According to DFT (PBEsol), YPt2In [P63/mmc] has a crystal density of 12.50 g/cm^3 and a N(EF) of 0.58 per eV per atom.